Formula; Symmetry; System; Method; Sommerfeld coefficient γ [mJ/(mol K²)]
hexagonal V4InC2Sb; P-6m2; (11-20) surface plane, 4.6-Å-thick slab; PBEsol+DMFT; 15.440
tetragonal TiFe2Sn; P4/mmm; with the lattice vectors of TiFe2Al; PBEsol+DMFT; 1.064